First-principles data

DFT-r2SCAN predicts that Cs2CoH7 in Imm2, No. 44 has a unit cell volume of 353.8 Å³ and a number of atoms in the cell of 20.
PET-OMAD-S (machine-learned potential) predicts that NaTaN2 in I-42d has a unit-cell volume of 249.4 Å³ and a number of formula units Z of 4.
HSE12 gives Ga4PN2Sb in P-4m2, No. 115 a conventional cell volume (Z = 1) of 135.6 Å³ and a volume per atom of 16.95 Å³.
DFT-PBEsol predicts that CuBiF4 in Cmmm, No. 65 has a volume of the unit cell (Z = 2) of 182.6 Å³ and a volume per atom of 15.22 Å³.
GFN1-xTB (tight binding) predicts that CSi3 in Cm, No. 8 has a cell volume V of 259.6 Å³, a number of atoms in the cell of 16 and a volume per atom of 16.23 Å³.
DFT-PBEsol gives 3C-SiC a unit-cell volume of 82.66 Å³ and a number of atoms in the cell of 8.
DFT-r2SCAN gives FePt(CN)2 in R-3m, No. 166 a cell volume (hexagonal axes) of 207.2 Å³ and a number of formula units Z of 3.
DFT-r2SCAN predicts that YPd2Si2 in P4/nmm, No. 129 has a unit cell volume (Z = 2) of 170.8 Å³.
rev-vdW-DF2 gives WSe2 in R-3m, No. 166 a unit cell volume (hexagonal axes) of 366.2 Å³, a number of formula units Z of 6 and a volume per atom of 20.35 Å³.
HISS gives ZrTiNi4Si4 in Cmmm, No. 65 a unit cell volume of 258.8 Å³, a number of atoms in the cell of 20 and a volume per atom of 12.94 Å³.
PET-OMat-S (machine-learned potential) predicts that La8Sc2Sb2SeS3 in C2/m, No. 12 has a cell volume of 958.5 Å³, a number of formula units Z of 2 and a volume per atom of 29.95 Å³.
DFT-r2SCAN gives HfZr3C3 in Pm-3m, No. 221 a unit-cell volume of 102.1 Å³ and a number of formula units Z of 1.